DFT results

Task: estimate the HSE06 result for BaP2Ti (C2/m, #12).
Answer: cell volume (8 atoms) 179.9 Å³ and volume per atom 22.49 Å³